Simulation summary

hexagonal pentatitanium trisilicide (10-10) on top of tin selenide (100) (Pnma); r2SCAN+rVV10; closest atomic contact across the interface 2.50 Å; interfacial dipole 0.08 eV